First-principles data

Al6BAs7 (R3m) was studied in GFN1-xTB (tight binding), where its unit cell volume (hexagonal axes) equals 859.8 Å³, its number of atoms in the cell equals 42 and its volume per atom equals 20.47 Å³.
Within PBEsol, Ga2CoSSe3 (P1) (remark: not the ground state) is found to have a unit cell volume (7 atoms) of 155.9 Å³.
C6H4F4Br2P2 (P-1) was studied in HSE06+D3, where its unit cell volume (18 atoms) equals 293.3 Å³.
MnCuKS2 (I-4m2) was studied in PBEsol, where its unit cell volume (10 atoms) equals 197.5 Å³.
ErCoGe2 (Cmcm) was studied in r²SCAN, where its unit cell volume equals 274.4 Å³, its number of atoms in the cell equals 16 and its volume per atom equals 17.15 Å³.
Within r²SCAN, Re3W23GeAs (P4mm) is found to have a unit cell volume (28 atoms) of 440.2 Å³.
Within vdW-DF-cx, cubic RbBH4 (F-43m) is found to have a unit cell volume (24 atoms) of 331.4 Å³.
PaCoTlSe3 (Cmcm) was studied in r2SCAN+rVV10, where its unit cell volume equals 604.3 Å³ and its number of atoms in the cell equals 24.
beta-V2Mn2O7 was studied in PBE+U, where its unit cell volume (22 atoms) equals 293.5 Å³.
Within r²SCAN, Na4Sc3AlO8 (R-3m) is found to have a unit cell volume (hexagonal axes, 48 atoms) of 533.3 Å³.
Within rVV10+SOC, NbIr3 (P63/mmc) is found to have a unit cell volume of 123.9 Å³ and a number of formula units Z of 2.
FeSe2 (P-421m) was studied in r²SCAN, where its unit cell volume (6 atoms) equals 151.8 Å³ and its volume per atom equals 25.30 Å³.